First-principles data

| Crystal | Space group | Case | Functional | Minimum effective mass of holes over all directions at the HSE06 level [mₑ] | Maximum effective mass of holes over all directions with the HSE06 hybrid functional [mₑ] | Assured hole DOS mass m<sub>dh</sub> calculated with the HSE06 hybrid functional [mₑ] | HSE06 hole complexity factor | Assured HSE06 complexity factor for holes | HSE06 minimum direct VB1–VB2 splitting near the VBM [eV] |
|---|---|---|---|---|---|---|---|---|---|
| RbLiZn3O4 | Cm | carriers: holes | HSE06 | 1.21 | 5.57 | 2.66 | 1.5 | 1.5 | 0.03 |
| CuAlSiTe<sub>4</sub> | I-4, no. 82 | carriers: holes | HSE06 | 0.47 | 0.60 | 0.48 | 0.9 | 0.9 | 0.05 |